Calculated properties

formula & symmetry & theory & energy above the convex hull [meV per atom] & E$_{coh}$ [eV per atom] & DOS at the Fermi level [per eV per atom] & bare Sommerfeld coefficient [mJ/(mol K²)] & volumetric mass density [g cm⁻³] & formation enthalpy with spin-orbit coupling [eV per atom] \\
\hline
BiInTi$_6$ & Amm2, no. 38 & r²SCAN & 9 & 4.28 & 0.74 & 13.84 & 6.85 & -0.169 \\